Simulation summary

DFT-r2SCAN run on Ta2WZn [P4/mmm] finished: free-carrier plasma frequency = 3.23 eV, Fermi velocity vF (rms) = 4.93 ×10⁵ m/s, ρ0 × λ = 24.6 ×10⁻¹⁶ Ω m², minimum plasma frequency = 3.21 eV, maximum Drude plasma frequency = 3.27 eV, resistivity × MFP along the best axis = 23.6 ×10⁻¹⁶ Ω m²
DFT-r2SCAN run on HoAuIn [P-62m] finished: free-carrier plasma frequency = 3.40 eV, Fermi velocity vF (rms) = 5.64 ×10⁵ m/s, ρ0 × λ = 25.2 ×10⁻¹⁶ Ω m², minimum plasma frequency = 1.73 eV, maximum Drude plasma frequency = 5.37 eV, resistivity × MFP along the best axis = 10.9 ×10⁻¹⁶ Ω m²
DFT-r2SCAN run on Ni5Rh6Pt [Cmmm] finished: free-carrier plasma frequency = 5.72 eV, Fermi velocity vF (rms) = 3.83 ×10⁵ m/s, ρ0 × λ = 6.54 ×10⁻¹⁶ Ω m², minimum plasma frequency = 5.57 eV, maximum Drude plasma frequency = 5.89 eV, resistivity × MFP along the best axis = 6.29 ×10⁻¹⁶ Ω m²
DFT-r2SCAN run on CuGaInZr [#47] finished: free-carrier plasma frequency = 4.79 eV, Fermi velocity vF (rms) = 7.13 ×10⁵ m/s, ρ0 × λ = 16.3 ×10⁻¹⁶ Ω m², minimum plasma frequency = 3.95 eV, maximum Drude plasma frequency = 5.23 eV, resistivity × MFP along the best axis = 14.0 ×10⁻¹⁶ Ω m²
DFT-r2SCAN run on Rh4IrZn5 [P4/mmm] finished: free-carrier plasma frequency = 6.99 eV, Fermi velocity vF (rms) = 7.14 ×10⁵ m/s, ρ0 × λ = 7.68 ×10⁻¹⁶ Ω m², minimum plasma frequency = 6.16 eV, maximum Drude plasma frequency = 7.37 eV, resistivity × MFP along the best axis = 6.86 ×10⁻¹⁶ Ω m²
DFT-r2SCAN run on Mn2Fe3Zn [P4/mmm] finished: free-carrier plasma frequency = 3.22 eV, Fermi velocity vF (rms) = 3.29 ×10⁵ m/s, ρ0 × λ = 19.6 ×10⁻¹⁶ Ω m², minimum plasma frequency = 2.46 eV, maximum Drude plasma frequency = 3.54 eV, resistivity × MFP along the best axis = 15.8 ×10⁻¹⁶ Ω m²
DFT-r2SCAN run on ω-zirconium finished: free-carrier plasma frequency = 3.90 eV, Fermi velocity vF (rms) = 3.99 ×10⁵ m/s, ρ0 × λ = 13.7 ×10⁻¹⁶ Ω m², minimum plasma frequency = 3.89 eV, maximum Drude plasma frequency = 3.93 eV, resistivity × MFP along the best axis = 13.4 ×10⁻¹⁶ Ω m²
DFT-r2SCAN run on CrFeTi [#38] finished: free-carrier plasma frequency = 2.50 eV, Fermi velocity vF (rms) = 2.08 ×10⁵ m/s, ρ0 × λ = 18.6 ×10⁻¹⁶ Ω m², minimum plasma frequency = 2.14 eV, maximum Drude plasma frequency = 2.77 eV, resistivity × MFP along the best axis = 15.6 ×10⁻¹⁶ Ω m²
DFT-r2SCAN run on Sr2PtCmO6 [#14] finished: free-carrier plasma frequency = 1.03 eV, Fermi velocity vF (rms) = 0.86 ×10⁵ m/s, ρ0 × λ = 43.6 ×10⁻¹⁶ Ω m², minimum plasma frequency = 0.96 eV, maximum Drude plasma frequency = 1.12 eV, resistivity × MFP along the best axis = 36.7 ×10⁻¹⁶ Ω m²
DFT-r2SCAN run on AuIn3Mg12 [#123] finished: free-carrier plasma frequency = 6.51 eV, Fermi velocity vF (rms) = 9.93 ×10⁵ m/s, ρ0 × λ = 12.0 ×10⁻¹⁶ Ω m², minimum plasma frequency = 5.61 eV, maximum Drude plasma frequency = 6.92 eV, resistivity × MFP along the best axis = 10.8 ×10⁻¹⁶ Ω m²
DFT-r2SCAN run on Cu4GePd [#12] finished: free-carrier plasma frequency = 6.40 eV, Fermi velocity vF (rms) = 7.59 ×10⁵ m/s, ρ0 × λ = 9.62 ×10⁻¹⁶ Ω m², minimum plasma frequency = 5.91 eV, maximum Drude plasma frequency = 7.03 eV, resistivity × MFP along the best axis = 8.56 ×10⁻¹⁶ Ω m²
r²SCAN+U run on CrAm2TaO6 [C2/m] finished: free-carrier plasma frequency = 0.44 eV, Fermi velocity vF (rms) = 1.24 ×10⁵ m/s, ρ0 × λ = 415 ×10⁻¹⁶ Ω m², minimum plasma frequency = 0.39 eV, maximum Drude plasma frequency = 0.49 eV, resistivity × MFP along the best axis = 336 ×10⁻¹⁶ Ω m²
DFT-r2SCAN run on UIr2Ge2 [P4/nmm] finished: free-carrier plasma frequency = 2.75 eV, Fermi velocity vF (rms) = 2.88 ×10⁵ m/s, ρ0 × λ = 21.6 ×10⁻¹⁶ Ω m², minimum plasma frequency = 1.62 eV, maximum Drude plasma frequency = 3.16 eV, resistivity × MFP along the best axis = 16.9 ×10⁻¹⁶ Ω m²
DFT-r2SCAN run on BaNiCuGa [R3m] finished: free-carrier plasma frequency = 4.80 eV, Fermi velocity vF (rms) = 5.17 ×10⁵ m/s, ρ0 × λ = 12.6 ×10⁻¹⁶ Ω m², minimum plasma frequency = 2.42 eV, maximum Drude plasma frequency = 5.63 eV, resistivity × MFP along the best axis = 9.60 ×10⁻¹⁶ Ω m²
DFT-r2SCAN run on Cu3GaLa2Sn4 [#115] finished: free-carrier plasma frequency = 2.96 eV, Fermi velocity vF (rms) = 5.49 ×10⁵ m/s, ρ0 × λ = 35.7 ×10⁻¹⁶ Ω m², minimum plasma frequency = 1.54 eV, maximum Drude plasma frequency = 3.46 eV, resistivity × MFP along the best axis = 27.7 ×10⁻¹⁶ Ω m²
DFT-r2SCAN run on Ga2Hf4In5 [#10] finished: free-carrier plasma frequency = 2.61 eV, Fermi velocity vF (rms) = 4.03 ×10⁵ m/s, ρ0 × λ = 31.8 ×10⁻¹⁶ Ω m², minimum plasma frequency = 1.69 eV, maximum Drude plasma frequency = 3.52 eV, resistivity × MFP along the best axis = 21.0 ×10⁻¹⁶ Ω m²